Computed values

Q: What does HSE06 give for CuZrSi2 in P4/nmm?
A: The conventional cell volume is 123.3 Å³ and the number of formula units Z is 2.

Task: estimate the r2SCAN result for PdFe7 in Im-3m.
Answer: conventional cell volume (16 atoms) 196.5 Å³

Q: What does PBEsol give for ScF3 in R-3c?
A: The conventional cell volume (hexagonal axes, 24 atoms) is 389.3 Å³.

Q: What does r²SCAN+U give for MoClF2 in I4_1/amd?
A: The conventional cell volume (32 atoms) is 754.6 Å³.

Q: What does PBEsol give for ZnPt6La2 in P-3m1?
A: The conventional cell volume (9 atoms) is 166.8 Å³.

Q: What does r²SCAN+rVV10 give for Zr2Cl in R-3m?
A: The conventional cell volume (hexagonal axes) is 408.4 Å³ and the number of atoms in the cell is 18.

Q: What does SevenNet-l3i5 (machine-learned potential) give for ordered Mg0.4Hg0.6Se in Imm2?
A: The conventional cell volume (20 atoms) is 588.6 Å³.

Task: estimate the MACE-MPA-0 (machine-learned potential) result for Ba3Na3P2Sb in P-62m.
Answer: conventional cell volume 276.0 Å³ and number of formula units Z 1

Task: estimate the r2SCAN result for BaScF5 in C2/c.
Answer: conventional cell volume 381.1 Å³ and number of formula units Z 4

Q: What does r2SCAN give for Ti3B4 in Immm?
A: The conventional cell volume (Z = 2) is 135.5 Å³.

Task: estimate the r2SCAN result for Co6LiP4 in P-6m2.
Answer: conventional cell volume (Z = 1) 120.6 Å³ and volume per atom 10.96 Å³

Q: What does r²SCAN+U give for Mo6Mg2GdLiO16 in P3m1?
A: The conventional cell volume (26 atoms) is 301.6 Å³.

Task: estimate the PBEsol result for Mg2GeO4 in Imma.
Answer: conventional cell volume 577.9 Å³, number of atoms in the cell 56 and volume per atom 10.32 Å³

Task: estimate the r2SCAN result for NbSn7S12 in Pm.
Answer: conventional cell volume 488.4 Å³, number of formula units Z 1 and volume per atom 24.42 Å³

Task: estimate the HSE06 result for NbV3O4 in P4mm.
Answer: conventional cell volume (8 atoms) 82.40 Å³

Q: What does r²SCAN+rVV10 give for Ba3GeO in Pbcm?
A: The conventional cell volume (Z = 8) is 1217 Å³.

Q: What does r²SCAN+rVV10 give for Sr6AsN2I3 in C2/m?
A: The conventional cell volume is 704.4 Å³ and the number of formula units Z is 2.

Task: estimate the HSE06 result for TaInCd2N4 in I-4.
Answer: conventional cell volume (16 atoms) 244.8 Å³ and volume per atom 15.30 Å³

Q: What does MACE-MPA-0 (machine-learned potential) give for AlGaO3 in R3m?
A: The conventional cell volume (hexagonal axes, 15 atoms) is 147.2 Å³.

Q: What does r²SCAN+rVV10 give for VO(PO4) in P4/n?
A: The conventional cell volume (14 atoms) is 153.0 Å³ and the volume per atom is 10.93 Å³.

Q: What does r2SCAN give for GeV2O7 in C2/c?
A: The conventional cell volume (Z = 4) is 393.6 Å³.

Task: estimate the MS2 result for Cu3Au-type SnPt3.
Answer: conventional cell volume (4 atoms) 63.60 Å³ and volume per atom 15.90 Å³

Task: estimate the HISS result for Fe7Si2O12 in C2/c.
Answer: conventional cell volume (84 atoms) 853.6 Å³

Task: estimate the PET-MAD-S 1.6 (machine-learned potential) result for MgLaCuAu in R3m.
Answer: conventional cell volume (hexagonal axes, Z = 3) 266.1 Å³